Within r²SCAN+SOC, InMnO3 [P-1] is found to have a MCA constant of 1.83 MJ/m³ and a magnetic anisotropy energy (MAE) of 0.66 meV per magnetic atom.

Within r²SCAN+U+rVV10 shifted to the HSE06 gap, KCo2ScCl8 [C2/m] is found to have a long-wavelength refractive index of 1.75, an electronic dielectric constant of 3.07, a refractive index at 589 nm of 1.79, a birefringence Δn at long wavelengths of 0.034, a birefringence Δn at 589 nm of 0.038 and a V-number of 29.

Within DFT-r2SCAN, D019 Al3Ti is found to have an interband imaginary permittivity ε″ at 0.5 eV of 41, an interband imaginary permittivity ε″ at 0.75 eV of 36, an interband imaginary permittivity ε″ at 1 eV of 29, an interband imaginary permittivity ε″ at 1.25 eV of 26, an interband imaginary permittivity ε″ at 1.5 eV of 24 and an interband imaginary permittivity ε″ at 2 eV of 21.

Within DFT-r2SCAN, RbBe2BO3F2 [R32] is found to have a Frohlich constant for electrons of 3.40, a stabilisation energy of the electron polaron of 195 meV, a conduction-band polaron mass of 1.2 mₑ, a dimensionless Fröhlich hole–phonon coupling constant of 9.82 and an average LO phonon energy of 54 meV.